{"formula": "La4SeSiTe2", "sg": "P2/m", "xc": "r²SCAN+rVV10", "elastic constant (C44) [GPa]": 52.7, "elastic constant (C55) [GPa]": 51.8, "elastic constant (C66) [GPa]": 36.9, "elastic constant (C15) [GPa]": -22.5, "elastic constant (C25) [GPa]": 22.5, "elastic constant (C35) [GPa]": 0.2}